DFT results

orthorhombic Ni$_2$CoZrP in #51 / r2SCAN+rVV10 (remark: the magnetic order is undecided) / maximum on-site magnetic moment: 2.01 μB / μ_0M_s: 0.00 T / absolute value of the spin polarization at E$_F$: 0.00 % / magnetic energy difference ΔE = E$_{other}$ − E$_{FM}$ (lowest-energy other order): -1 meV per magnetic atom
kutnahorite (CaMnC$_2$O$_6$) / r2SCAN+rVV10 / maximum on-site magnetic moment: 4.24 μB / μ_0M_s: 0.00 T / magnetic energy difference ΔE = E$_{other}$ − E$_{FM}$ (lowest-energy other order): -4 meV per magnetic atom
Hf11N15 in C2/m / r2SCAN (remark: the magnetic order is undecided) / maximum on-site magnetic moment: 0.61 μB / μ_0M_s: 0.03 T / absolute value of the spin polarization at E$_F$: 100 % / magnetic energy difference ΔE = E$_{other}$ − E$_{FM}$ (lowest-energy other order): 0.0 meV per magnetic atom
MoPO4 in Pnma, No. 62 / r2SCAN / maximum on-site magnetic moment: 1.28 μB / μ_0M_s: 0.00 T / magnetic energy difference ΔE = E$_{other}$ − E$_{FM}$ (lowest-energy other order): -189 meV per magnetic atom
tetragonal AlPt$_5$Mn$_2$ in #123 / r2SCAN / maximum on-site magnetic moment: 4.15 μB / μ_0M_s: 0.02 T / absolute value of the spin polarization at E$_F$: 8 % / magnetic energy difference ΔE = E$_{other}$ − E$_{FM}$ (lowest-energy other order): -72 meV per magnetic atom
Ca4MnTiO8 in P-1 / r2SCAN+U / maximum on-site magnetic moment: 2.52 μB / μ_0M_s: 0.00 T / magnetic energy difference ΔE = E$_{other}$ − E$_{FM}$ (lowest-energy other order): -6 meV per magnetic atom
orthorhombic Pd$_3$Ag$_2$O$_9$ in #71 / r2SCAN (remark: the magnetic order is undecided) / maximum on-site magnetic moment: 0.27 μB / μ_0M_s: 0.02 T / absolute value of the spin polarization at E$_F$: 25 % / magnetic energy difference ΔE = E$_{other}$ − E$_{FM}$ (lowest-energy other order): 0.0 meV per magnetic atom
rhombohedral VTi$_2$AlO$_6$ in #146 / r2SCAN / maximum on-site magnetic moment: 1.82 μB / μ_0M_s: 0.00 T / magnetic energy difference ΔE = E$_{other}$ − E$_{FM}$ (lowest-energy other order): -9.1 meV per magnetic atom
rhombohedral GdCaO$_2$ in #166 / r2SCAN / maximum on-site magnetic moment: 6.95 μB / μ_0M_s: 0.00 T / absolute value of the spin polarization at E$_F$: 0.00 % / magnetic energy difference ΔE = E$_{other}$ − E$_{FM}$ (lowest-energy other order): -25 meV per magnetic atom
orthorhombic NiMg$_{14}$CaO$_{16}$ in #47 / r2SCAN+U / maximum on-site magnetic moment: 1.66 μB / μ_0M_s: 0.00 T / magnetic energy difference ΔE = E$_{other}$ − E$_{FM}$ (lowest-energy other order): -48 meV per magnetic atom
hexagonal Al$_5$Mn in #189 / r2SCAN / maximum on-site magnetic moment: 2.88 μB / μ_0M_s: 0.00 T / absolute value of the spin polarization at E$_F$: 0.00 % / magnetic energy difference ΔE = E$_{other}$ − E$_{FM}$ (lowest-energy other order): -194 meV per magnetic atom
monoclinic MoCr$_2$O$_7$ in #8 / r2SCAN (remark: the magnetic order is undecided) / maximum on-site magnetic moment: 1.85 μB / μ_0M_s: 0.00 T / absolute value of the spin polarization at E$_F$: 0.00 % / magnetic energy difference ΔE = E$_{other}$ − E$_{FM}$ (lowest-energy other order): -1 meV per magnetic atom